DFT results

* Rb3PaTe4 (space group Cmmm): r²SCAN+rVV10 hole mass (along c) 0.91 m_e, hole mass (along a) 1.2 m_e, hole mass (along b) 1.2 m_e
* La2Pt4AlSi3 (space group P-4m2): r2SCAN electrons per atom (filled shells, Al 3p) 2.1, band centre from the Fermi level (filled shells, Al 3p) -3.70 eV, electrons per atom (filled shells, Si 3p) 2.8, band centre from the Fermi level (filled shells, Si 3p) -3.91 eV